| crystal | symmetry | method | result |
|---|---|---|---|
| Mo5O12 | P213 | DFT-HSE06 | volume of the conventional unit cell 1275 Å³; number of atoms in the cell 68 |
| Cu₂RhPt | P4mm, no. 99 | PET-MAD-S 1.6 (machine-learned potential) | conventional cell volume (4 atoms) 52.46 Å³; volume per atom 13.12 Å³ |